First-principles data

Formula, Space group, Functional, Result
Zr₂Ta₂FeCo, "P42₁2, No. 90", r2SCAN meta-GGA, unit cell volume (12 atoms) 200.2 Å³
GaAl₂P₃, "P3m1, No. 156", revPBE+D3(BJ), unit cell volume 120.7 Å³; number of formula units Z 1
TiSnS₂Se₂, "P2/m, No. 10", optB88-vdW, unit cell volume 139.7 Å³; number of atoms in the cell 6
GaSbTe3, R3m, PBE+D3(BJ), "unit cell volume (hexagonal axes, 15 atoms) 428.1 Å³; volume per atom 28.54 Å³"